Q: What does a dielectric-dependent hybrid with spin–orbit coupling give for K0.5Ag0.5Ta0.5Nb0.5O3/YScO3 on SrTiO3(001)?
A: The VBO (K0.5Ag0.5Ta0.5Nb0.5O3 − YScO3) is 0.501 eV, the calculated Eg(K0.5Ag0.5Ta0.5Nb0.5O3) is 2.999 eV and the calculated Eg(YScO3) is 6.835 eV.

Task: estimate the DFT-PBEsol result for Mg3Y3RhCuZn (P-62c).
Answer: density of states within about 0.4 eV of the Fermi energy 0.718 states/eV per atom and ΔE vs. P-6 order 16.55 meV/atom

Q: What does DFT-HSE06 give for tetragonal Cr2Mn3Al (P4/mmm) (biaxially strained by +3% in the (001) plane, cell otherwise fixed)?
A: The lowest zone-centre optic mode frequency (negative when imaginary) is 111.1 cm^-1.

Task: estimate the DFT-r2SCAN result for orthorhombic NaCdPO4 (Pnma).
Answer: bulk modulus B0 88 GPa

Q: What does DFT-r2SCAN give for monoclinic Cm(IO3)3 (P21/c)?
A: The maximum spin moment within an atomic sphere is 6.41 μ_B and the altermagnetic stabilisation energy, min E_other − min EAM is -0.1 meV per magnetic atom.

Task: estimate the DFT-r2SCAN result for tetragonal ScRhAu2 (I4/mmm).
Answer: interband ε2 at 0.5 eV 38, interband ε2 at 0.75 eV 27, interband ε2 at 1 eV 25, interband ε2 at 1.25 eV 24, interband ε2 at 1.5 eV 28 and interband ε2 at 2 eV 25

Task: estimate the DFT-r2SCAN result for La2Sc2Ga2O (I4/mmm).
Answer: principal EFG component Vzz at the O site 1.04 ×10²¹ V/m², η of the EFG at O 0.00, O quadrupolar coupling magnitude 0.645 MHz and highest zero-field quadrupole resonance frequency of the O nuclei 0.193 MHz

Task: estimate the r²SCAN, against HSE06's band edges result for Si at the P position in orthorhombic AgHgPO4 (Fdd2).
Answer: acceptor transition level relative to the valence band maximum 1.02 eV and deepest defect energy level (above the VBM or below the CBM, whichever is closer) 0.86 eV